When Mg3NiGa3 (C2/m, #12) is calculated with r²SCAN, the unit cell volume (28 atoms) is 499.5 Å³ and the volume per atom is 17.84 Å³.